Q: What does r2SCAN+rVV10 give for LiRhBi (space group #216)?
A: The unit-cell volume is 237.7 Å³ and the number of formula units Z is 4.

Q: What does r2SCAN-L give for rocksalt praseodymium monoarsenide?
A: The cell volume V (8 atoms) is 225.8 Å³.

Task: estimate the r²SCAN result for MgRuO4 (space group I41md).
Answer: conventional cell volume (24 atoms) 256.1 Å³ and volume per atom 10.67 Å³

Q: What does r²SCAN give for Cr4Ni (space group #69)?
A: The conventional cell volume is 249.0 Å³, the number of formula units Z is 4 and the volume per atom is 12.45 Å³.

Task: estimate the r2SCAN+SOC result for BaCaO2 (space group #123).
Answer: volume of the unit cell 72.21 Å³ and number of formula units Z 1

Task: estimate the PW91 result for GeSi2 (space group P3m1).
Answer: unit cell volume (12 atoms) 257.6 Å³

Q: What does MACE-MPA-0 (machine-learned potential) give for Ca3Sn2PbHg3O6Cl6 (space group #8)?
A: The unit cell volume is 892.8 Å³ and the number of atoms in the cell is 42.

Task: estimate the PET-OMat-S (machine-learned potential) result for Sn4GeSi7 (space group #156).
Answer: volume of the conventional unit cell 303.9 Å³ and number of atoms in the cell 12

Task: estimate the r²SCAN result for TiNi8Rh3Pt5Zn2Al13 (space group #1).
Answer: unit-cell volume 417.3 Å³ and number of atoms in the cell 32

Task: estimate the GGA-PBEsol result for Y2Ni2Si (space group #71).
Answer: cell volume (10 atoms) 173.0 Å³

Q: What does r²SCAN give for Ga5Al3N5As3 (space group Pm)?
A: The unit-cell volume (16 atoms) is 246.4 Å³ and the volume per atom is 15.40 Å³.

Task: estimate the rev-vdW-DF2 result for TaMo3S7Te (space group #156).
Answer: unit-cell volume (12 atoms) 228.1 Å³ and volume per atom 19.00 Å³

Task: estimate the PET-OMat-S (machine-learned potential) result for Cd4HgTe5 (space group #44).
Answer: unit cell volume (20 atoms) 729.9 Å³

Task: estimate the GGA-PBEsol result for LaY3Po4 (space group Pm-3m).
Answer: cell volume V 254.4 Å³ and number of formula units Z 1

Task: estimate the GGA-PBEsol result for Sc4Si3GeO14 (space group #166).
Answer: volume of the conventional unit cell (hexagonal axes) 617.6 Å³, number of atoms in the cell 66 and volume per atom 9.358 Å³

Task: estimate the HISS result for Lu3Ru2In (space group P4/mmm).
Answer: unit cell volume (6 atoms) 123.2 Å³